First-principles data

potassium copper hafnium bromide (KCu<sub>2</sub>HfBr<sub>8</sub>) (#2) was studied in r2SCAN+rVV10, where its magnitude of the Cu spin magnetic moment with spin-orbit coupling equals 0.30 Bohr magnetons. V<sub>4</sub>SnC<sub>2</sub>Sb (#187) was studied in DFT (r2SCAN), where its magnitude of the V spin magnetic moment with spin-orbit coupling equals 0.58 Bohr magnetons and its net μ<sub>spin</sub> (SOC) equals 0.25 μB per formula unit. copper gold fluoride (Cu<sub>3</sub>AuF<sub>8</sub>) (#2) was studied in DFT (r2SCAN), where its magnitude of the Cu spin magnetic moment with spin-orbit coupling equals 0.73 Bohr magnetons and its magnitude of the Au spin magnetic moment with spin-orbit coupling equals 0.49 Bohr magnetons. lithium cerium antimonide (LiCeSb<sub>2</sub>) (#129) was studied in r2SCAN+rVV10, where its magnitude of the Ce spin magnetic moment with spin-orbit coupling equals 0.81 Bohr magnetons and its net μ<sub>spin</sub> (SOC) equals 0.74 μB per formula unit. Within DFT (r2SCAN), strontium neptunium iridium oxide (SrNpIrO<sub>6</sub>) (#163) is found to have a magnitude of the Np spin magnetic moment with spin-orbit coupling of 1.00 Bohr magnetons and a magnitude of the Ir spin magnetic moment with spin-orbit coupling of 0.40 Bohr magnetons. USeF (#187) was studied in DFT (r2SCAN), where its magnitude of the U spin magnetic moment with spin-orbit coupling equals 2.29 Bohr magnetons and its net μ<sub>spin</sub> (SOC) equals 2.88 μB per formula unit. U(C<sub>2</sub>O<sub>4</sub>)<sub>2</sub>·2H<sub>2</sub>O (#15) was studied in r2SCAN+rVV10, where its magnitude of the U spin magnetic moment with spin-orbit coupling equals 1.64 Bohr magnetons and its net μ<sub>spin</sub> (SOC) equals 1.89 μB per formula unit. Na2CeSnBr8 (P2/m) was studied in r2SCAN+rVV10, where its magnitude of the Ce spin magnetic moment with spin-orbit coupling equals 0.67 Bohr magnetons and its net μ<sub>spin</sub> (SOC) equals 0.43 μB per formula unit. Nb<sub>3</sub>WTe<sub>7</sub>Se (#160) was studied in r2SCAN+rVV10, where its magnitude of the Nb spin magnetic moment with spin-orbit coupling equals 0.49 Bohr magnetons and its net μ<sub>spin</sub> (SOC) equals 0.76 μB per formula unit. Within r2SCAN+rVV10, cesium thallium copper bromide (CsTl<sub>2</sub>CuBr<sub>5</sub>) (#140) is found to have a magnitude of the Cu spin magnetic moment with spin-orbit coupling of 0.35 Bohr magnetons. barium manganese uranium sulfide (Ba<sub>3</sub>MnUS<sub>6</sub>) (#167) was studied in r2SCAN+rVV10, where its magnitude of the Mn spin magnetic moment with spin-orbit coupling equals 4.28 Bohr magnetons and its magnitude of the U spin magnetic moment with spin-orbit coupling equals 1.70 Bohr magnetons. Within r2SCAN+rVV10, potassium lithium neptunium bromide (KLi<sub>2</sub>NpBr<sub>6</sub>) (#146) is found to have a magnitude of the Np spin magnetic moment with spin-orbit coupling of 3.64 Bohr magnetons and a net μ<sub>spin</sub> (SOC) of 3.88 μB per formula unit. Hf2Fe2Al (Immm) was studied in DFT (r2SCAN), where its magnitude of the Fe spin magnetic moment with spin-orbit coupling equals 1.79 Bohr magnetons. AgSnF6 (P-1) was studied in DFT (r2SCAN), where its magnitude of the Ag spin magnetic moment with spin-orbit coupling equals 0.61 Bohr magnetons. Within DFT (r2SCAN), intermetallic Ca<sub>2</sub>FeIr<sub>2</sub> (#71) is found to have a magnitude of the Fe spin magnetic moment with spin-orbit coupling of 2.95 Bohr magnetons. cobalt zinc antimonide (CoZnSb) (#62) was studied in DFT (r2SCAN), where its magnitude of the Co spin magnetic moment with spin-orbit coupling equals 0.79 Bohr magnetons.